Computed values

| formula | symmetry | method | remark | result |
|---|---|---|---|---|
| K2TiGeS5 | Cmc21 | r2SCAN+rVV10 | - | density of states effective mass for electrons 3.8 mₑ; electron effective density of states (Nc) at 300 K 1.8e+20 cm⁻³; E_CB2 − E_CB1 0.00 eV; hole mass 1.2 mₑ; DOS effective mass m*_DOS (holes) 3.5 mₑ; effective density of states in the valence band at 300 K 1.6e+20 cm⁻³ |
| monoclinic HfPtS₂Se₂ | C2/m | DFT (r2SCAN) | doubtful: it includes the strain energy of another functional's geometry | formation energy from the elements -1.0 eV atom⁻¹ |
| SrIn2N2 | P63/mmc | DFT (r2SCAN) | - | one-dimensional rms displacement of Sr atoms at 298 K 0.074 Å; one-dimensional rms displacement of In atoms at 298 K 0.073 Å; one-dimensional rms displacement of N atoms at 298 K 0.076 Å |
| CaRuO3 | Cmcm | r2SCAN and HSE06 | - | position of the strongest infrared absorption band 474 cm-1; intensity of the strongest IR band 1579 km/mol; combined IR intensity of all vibrational modes 5929 km/mol; highest polar LO phonon frequency 788 cm-1 |
| trigonal lead zirconium titanium oxide (Pb₃Zr₂TiO₉) | P3m1 | DFT (r2SCAN) | - | effective longitudinal optical phonon frequency 59 meV |
| orthorhombic GeTe₂ | Ibam | r2SCAN+rVV10 | - | electronic DOS at the Fermi energy 0.13 per eV per atom |
| monoclinic C₉H₁₆O₅Si₂ | C2/c | r2SCAN+rVV10 | - | energy offset between the first and second valence bands 0.00 eV |
| rhombohedral titanium iron nickel antimonide (Ti₂FeNiSb₂) | R3m | DFT (r2SCAN) | - | cell volume per atom 17 Å3/atom |